DFT results

r2SCAN+rVV10 run on In2Se3 (indium sesquiselenide) (space group Cm) finished: conventional cell volume (Z = 2) = 260.7 Å³
r²SCAN run on Sc3Pd2Ga7 (space group Cmmm) finished: conventional cell volume = 423.4 Å³, number of formula units Z = 2, volume per atom = 17.64 Å³
r²SCAN run on Li2RuO3 (lithium ruthenate) (space group C2/m) finished: conventional cell volume (24 atoms) = 208.8 Å³, volume per atom = 8.700 Å³
MACE-MPA-0 (machine-learned potential) run on BaSnO3 (barium metastannate) (space group R-3) finished: conventional cell volume (hexagonal axes) = 507.0 Å³, number of atoms in the cell = 30
r²SCAN run on Sr2IrSiSe6 (space group P21) finished: conventional cell volume (80 atoms) = 2156 Å³
EAM (force field) run on CoAu7 (space group I4/mmm) (remark: not the ground state) finished: conventional cell volume (16 atoms) = 259.8 Å³
optB86b-vdW run on Hf2PSe2 (space group R-3m) finished: conventional cell volume (hexagonal axes) = 325.7 Å³, number of formula units Z = 3
r2SCAN+rVV10 run on TiPtGe (space group P-6m2) finished: conventional cell volume (3 atoms) = 45.58 Å³, volume per atom = 15.19 Å³
N12 run on CaY2Au2ZnIn3 (space group Imm2) finished: conventional cell volume = 803.3 Å³, number of formula units Z = 4
r²SCAN run on ordered Ba0.5Sr0.25Ca0.25 (space group Imm2) finished: conventional cell volume = 448.7 Å³, number of atoms in the cell = 8
LDA run on HfZrO4 (space group P21/m) finished: conventional cell volume = 128.7 Å³, number of atoms in the cell = 12
PBE run on BaY2Au3Ge3 (space group P-3m1) finished: conventional cell volume = 426.1 Å³, number of formula units Z = 2
r²SCAN run on Ba2HfReN5 (space group Pnma) finished: conventional cell volume (72 atoms) = 1204 Å³, volume per atom = 16.72 Å³
PET-MAD-S 1.6 (machine-learned potential) run on TaGe (space group F-43m) finished: conventional cell volume = 196.4 Å³, number of formula units Z = 4
PBEsol run on Rb2AuH5 (space group I4mm) finished: conventional cell volume (Z = 2) = 308.4 Å³
LDA run on AgCu2Sn (space group P-6m2) finished: conventional cell volume = 67.02 Å³, number of atoms in the cell = 4
r²SCAN run on Ca2FeReO6 (space group P21/c) finished: conventional cell volume (Z = 2) = 228.2 Å³
r2SCAN+rVV10 run on NaMgPuCl6 (space group P-31c) finished: conventional cell volume (Z = 2) = 463.7 Å³
r²SCAN run on NaPb2Se3 (space group Immm) finished: conventional cell volume (12 atoms) = 327.2 Å³
GFN1-xTB (tight binding) run on Sn3Ge2Si (space group P3m1) finished: conventional cell volume = 339.5 Å³, number of atoms in the cell = 12
r²SCAN run on TaRhNiZn (space group I-4m2) finished: conventional cell volume = 109.4 Å³, number of formula units Z = 2
r²SCAN run on Ti4SiN3 (space group P63/mmc) finished: conventional cell volume = 174.2 Å³, number of atoms in the cell = 16
r²SCAN run on K3Tb2DyO6 (space group C2/m) finished: conventional cell volume (Z = 2) = 387.6 Å³
r2SCAN+rVV10 run on Ti3Te (space group Pm-3n) finished: conventional cell volume (Z = 2) = 138.4 Å³
SCAN+rVV10 run on Zr3C2 (space group R-3c) finished: conventional cell volume (hexagonal axes) = 461.5 Å³, number of atoms in the cell = 30, volume per atom = 15.38 Å³
AM05 run on CeCo3B2 (space group P6/mmm) finished: conventional cell volume (6 atoms) = 63.72 Å³
r²SCAN run on CaCo2Si2 (space group I4/mmm) finished: conventional cell volume (10 atoms) = 147.7 Å³
LDA run on BaAg3Si (space group R3m) finished: conventional cell volume (hexagonal axes) = 334.8 Å³, number of formula units Z = 3
PBEsol run on Ti2AlN (space group R3m) finished: conventional cell volume (hexagonal axes) = 154.5 Å³, number of formula units Z = 3, volume per atom = 12.88 Å³
PET-OMat-S (machine-learned potential) run on C14 zirconium dialuminide (space group P63/mmc) finished: conventional cell volume (Z = 4) = 212.9 Å³
HSE06 run on LaSbO4 (lanthanum orthoantimonate) (space group Cmc21) finished: conventional cell volume = 325.7 Å³, number of formula units Z = 4, volume per atom = 13.57 Å³
EAM (force field) run on Ti4CuAl5 (space group P-6m2) finished: conventional cell volume (Z = 1) = 169.3 Å³